Calculated properties

HSE06 gives Hf2GaN in R3m a softest optical mode frequency at q = 0 (negative if unstable) of 107.0 cm⁻¹.
r²SCAN+rVV10 predicts that SnBSe<sub>3</sub> in P1, No. 1 (at T = 300 K) has a lattice thermal conductivity of 1.1 W/m·K, an isotopically pure lattice thermal conductivity of 1.1 W/m·K, a lattice thermal conductivity κ<sub>L</sub> for 100 nm grains of 0.78 W/m·K, a phonon thermal diffusivity of 0.75 mm²/s, a ρc_v of 1.47 MJ/(m³ K) and a C<sub>v</sub>-weighted anharmonic phonon linewidth as % of frequency of 2.8.
r²SCAN+U predicts that double perovskite Ca<sub>2</sub>CrSbO<sub>6</sub> has a Curie point T<sub>c</sub> of 18 K, a T<sub>MF</sub> of 22 K, a Curie-Weiss temperature θ<sub>CW</sub> of 22 K, a spin-wave bandwidth of 5.4 meV, a spin-wave stiffness constant D of 19 meV Å² and an exchange stiffness parameter of 0.19 pJ/m.
r2SCAN gives TiRh2Zn in Fm-3m an atomic volume of 13.8 Å³/atom.